Computed values

[PBEsol] monoclinic LiNbO₃ in P2₁/c: unit cell volume (Z = 8) = 477.4 Å³
[PBE] tetragonal HfWO₄ in P4/mmm: unit cell volume = 63.07 Å³, number of formula units Z = 1, volume per atom = 10.51 Å³
[TPSS] D019 Ti₃Ga: unit cell volume = 127.2 Å³, number of formula units Z = 2
[SevenNet-0 (machine-learned potential)] orthorhombic YIn₂AlN₄ in Pmm2: unit cell volume (Z = 1) = 100.6 Å³
[r2SCAN] orthorhombic MgIn₂Te₄ in Ama2: unit cell volume = 1014 Å³, number of formula units Z = 4
[r2SCAN] monoclinic Cu₂AsS₃ in Cc: unit cell volume = 449.0 Å³, number of formula units Z = 4, volume per atom = 18.71 Å³
[r2SCAN] orthorhombic Pd₂Ga in Pnma: unit cell volume (12 atoms) = 176.5 Å³, volume per atom = 14.71 Å³
[r2SCAN] orthorhombic LaRhGa₂ in Cmcm: unit cell volume = 321.3 Å³, number of formula units Z = 4, volume per atom = 20.08 Å³
[r2SCAN] monoclinic Ge₆S₂SeTe₃ in C2/m: unit cell volume (Z = 2) = 561.5 Å³
[PBE] tetragonal MgCdTe₂ in I-42d: unit cell volume = 565.1 Å³, number of atoms in the cell = 16, volume per atom = 35.32 Å³
[Stillinger-Weber (force field)] trigonal CdZn₄Te₅ in P3m1: unit cell volume = 588.6 Å³, number of atoms in the cell = 20
[HSE06] cubic Mg₃HgS₄ in P-43m: unit cell volume = 187.4 Å³, number of formula units Z = 1